Ga$_5$Ru$_6$Ta (Cmmm) by r2SCAN meta-GGA -> enthalpy of formation -0.5 eV atom⁻¹
Ce$_2$LiNa$_3$S$_6$ (C2/m) by HSE06 hybrid DFT -> theoretical minimum vertical gap between the valence and conduction bands 2.53 eV, theoretical band gap including spin-orbit coupling 2.37 eV
Cd$_4$F$_6$O (201) surface (P4$_2$/nmc) by r2SCAN meta-GGA -> surface IP 6.5 eV
TaN-terminated ε-TaN-type tantalum nitride (11$\bar{2}$1) with a potassium (110) overlayer by r2SCAN+rVV10 -> interface separation energy 0.87 J/m^2, metal–substrate work of adhesion W$_a$ (not exceeding 2σ_metal) 0.26 J/m^2, angle of contact 0 °, interface spacing 2.36 Å
Al$_3$NiY$_3$Zn$_2$ (P$\bar{6}$2m) by vdW-DF2 -> average DOS within approximately ±0.2 eV of the Fermi level 0.713 states/eV per atom
half-Heusler BiNiY, absolute temperature 300 K by r2SCAN meta-GGA -> phonon thermal conductivity 7.4 W m⁻¹ K⁻¹, isotopically pure lattice thermal conductivity 7.4 W m⁻¹ K⁻¹, phonon thermal conductivity for a grain size of 100 nm 4.9 W m⁻¹ K⁻¹, lattice heat diffusivity 4.1 mm²/s, volumetric heat capacity at constant volume 1.79 MJ/(m³ K), heat-capacity-weighted anharmonic phonon linewidth as a percentage of frequency 0.77
Sr4In3Si (Pmm2) by r2SCAN meta-GGA -> Sr 4d PDOS at E$_F$ (states/eV/Sr atom) 0.21, In 5s PDOS at E$_F$ (states/eV/In atom) 0.010, In 5p PDOS at E$_F$ (states/eV/In atom) 0.35, Si 3p PDOS at E$_F$ (states/eV/Si atom) 0.16
Ag$_2$CdS$_4$Sn (Pc), vacancy on the Ag sublattice, 2a position (0.26, 0.33, 0.75), optimal growth conditions for forming this defect by r2SCAN+rVV10 with HSE06 band edges -> formation energy for E$_F$ in the middle of the band gap 0.67 eV
CuMnSe$_4$ (P2$_1$/c) by r2SCAN meta-GGA -> Cu 3d PDOS at E$_F$ (states/eV/Cu atom) 0.41, Mn 3d PDOS at E$_F$ (states/eV/Mn atom) 0.21, Se 4p PDOS at E$_F$ (states/eV/Se atom) 0.32
gallium monoxide (GaO) (Imm2), ε_[010] = +1%, uniaxial by r2SCAN meta-GGA -> cell parameter a 3.083 Å, lattice constant b 8.232 Å, c-axis length 4.851 Å, mass density 4.625 g/cm³, average nearest-neighbor distance ⟨d$_{NN}$⟩ 1.892 Å, minimum first-shell distance around O 1.892 Å
AgF$_4$Sr (I4/mcm) by r2SCAN meta-GGA -> T$_N$ 10 K, magnetic transition temperature from mean-field theory (MFT) 13 K, Curie–Weiss temperature -9.3 K, energy span of the magnon dispersion 8.2 meV, maximum spin wave speed c$_{max}$ 4.8 km/s, minimum spin-wave velocity 2.6 km/s
B$_2$Ir$_2$Sc (I4/mmm), 193Ir Mössbauer spectroscopy by r2SCAN meta-GGA -> δ(Ir) relative to metallic Ir 0.51 mm/s
NiPdV (Pmmn) by r2SCAN meta-GGA -> avg. Bader vol. (V) 9.8 Å^3, avg. Bader vol. (Ni) 12.3 Å^3, avg. Bader vol. (Pd) 16.3 Å^3
Se$_2$TaTe$_2$Zr (P$\bar{3}$m1) by r2SCAN+D3(BJ) -> V/N 26 Å^3/atom
monoclinic Ba$_2$BiO$_6$Sb, Si-for-Sb substitution by HSE06 hybrid DFT -> transition level (+1/−1) above E$_v$ 0.65 eV, transition level (+1/−1) below E$_c$ 2.16 eV
amorphous Ta80Y14Al6 oxide by r2SCAN+rVV10 (remark: a learned potential made the glass; this method failed its lab check; its conductivities tend to be low) -> diffuson thermal conductivity (Allen-Feldman) at 300 K 0.685 W m⁻¹ K⁻¹, D$_{th}$ at 300 K 0.306 mm²/s
R-3m Bi(0001) on Pa-3 SrN2O6(110) by r2SCAN+rVV10 -> shortest distance across the interface 3.10 Å, interface dipole potential step ΔV -0.346 eV
CoGePt (11$\bar{2}$0) surface (P3m1), 6.1 Å thin film by PBEsol+DMFT -> maximum long-time d-shell magnetic moment in the paramagnetic phase 1.352 μ_B, instantaneous d-shell moment (maximum over sites) 1.729 μ_B, ratio of the quasiparticle effective mass to the band mass 3.485
avogadrite (potassium tetrafluoroborate) (Pnma) by r2SCAN meta-GGA -> per cent change in a-axis length for a unit-cell volume change of 1 per cent 0.29, Δb/b (%) per 1% ΔV/V 0.38, Δc/c (%) per 1% ΔV/V 0.33
antiperovskite AlCLu$_3$ (Pm$\bar{3}$m) by SevenNet-l3i5 (machine-learned potential) -> wavenumber of the lowest-lying optical phonon at the Brillouin zone centre (negative if imaginary) 76.04 cm^-1
cadmium phosphite (CdHPO$_3$) (R$\bar{3}$) by r2SCAN meta-GGA -> bulk modulus K 67 GPa
Au$_4$Pd$_5$ (C2/m) by r2SCAN meta-GGA -> enthalpy of formation -0.1 eV atom⁻¹
Ni$_x$Cu$_{1-x}$Nb$_2$O$_6$ (x = 0.333) (Pbcn), disordered solid solution by r2SCAN+U -> V/N 11 Å^3/atom
Ag$_{11}$B$_4$Li$_2$Sc (P$\bar{3}$m1) by DFT (PBEsol) -> mass density 8.29 g/cm³, formation energy ΔE$_{cp}$ relative to the most competing phases 69 meV/atom, electronic density of states at the Fermi level N(E$_F$) 0.28 per eV per atom